First-principles data

1. NaHg₂GaF₈ [P2/m]: DFT (r2SCAN) hole mass (along b) 1.6 m_e
2. Fe(SeO₄)F [C2/c]: r²SCAN+U elastic constant (C11) 182 GPa, elastic constant (C12) 33.4 GPa, elastic constant (C13) 65.8 GPa, elastic constant (C22) 52.4 GPa, elastic constant (C23) 26.7 GPa, elastic constant (C33) 147 GPa
3. CoAu₂AgIn [P3m1]: DFT (PBEsol) net magnetic moment 0.25 μB per atom
4. V₂Ru [Cmcm], (010) slab, 12.6-Å-thick slab: vdW-DF work function 4.22 eV
5. KNi(SO₄)₂ [P-3]: r²SCAN+U formation energy -1.58 eV per atom
6. Sc₂MgAg [P4/mmm]: DFT (r2SCAN) bulk modulus 68 GPa
7. Mg4Te3S [Pmn21]: r²SCAN and r²SCAN+rVV10 static dielectric constant 7.2
8. Mg₆AuZn [I4/mmm]: DFT (r2SCAN) resistivity times mean free path along worst axis 11.3 ×10⁻¹⁶ Ω m²
9. AgCuHgSiS₄ [I-4]: DFT (r2SCAN) highest polar longitudinal frequency 511 cm-1
10. MgZnO₂ [I-42d], Mn-for-Zn substitution, +0.75% biaxial strain in the (001) plane, 1/8 doping: hybrid DFT (HSE06) (remark: doubtful: it includes the strain energy of another functional's geometry) substitution energy -0.66 eV
11. V2W3Mo2 [C2/m]: DFT (r2SCAN) states at Fermi level with spin-orbit coupling 0.47 per eV per atom
12. AgCo₂O₄ [P2/m]: r²SCAN+U density 5.72 g/cm³, energy above competing phases 82 meV/atom